Computed values

[DFT-r2SCAN] Ga3Zr2 (Fdd2, no. 43): energy above the convex hull = 0.0 meV per atom, cohesive energy = 4.67 eV atom⁻¹, D(EF) = 0.46 per eV per atom, bare linear specific-heat coefficient γb = 5.40 mJ/(mol K²), density = 7.25 g/cm³
[DFT-r2SCAN] CaMnIn4S8 (R3m): energy above the convex hull = 65 meV per atom, cohesive energy = 3.76 eV atom⁻¹, D(EF) = 0.007 per eV per atom, bare linear specific-heat coefficient γb = 0.25 mJ/(mol K²), density = 4.08 g/cm³
[DFT-r2SCAN] Sc2Pd3Cu4 (C2/m): energy above the convex hull = 82 meV per atom, cohesive energy = 4.45 eV atom⁻¹, D(EF) = 0.48 per eV per atom, bare linear specific-heat coefficient γb = 10.26 mJ/(mol K²), density = 8.45 g/cm³
[DFT-r2SCAN] Rh4NiY2B4 (Fmmm, no. 69): energy above the convex hull = 25 meV per atom, cohesive energy = 6.12 eV atom⁻¹, D(EF) = 0.37 per eV per atom, bare linear specific-heat coefficient γb = 9.5 mJ/(mol K²), density = 8.05 g/cm³